* orthorhombic Y-Ir-Zn compound YIrZn (Cmcm): DFT (r2SCAN) unit cell volume 226.2 Å³, number of formula units Z 4
* rhombohedral Mo2SSeTe2 (R3m): rVV10 unit cell volume (hexagonal axes) 411.5 Å³, number of formula units Z 3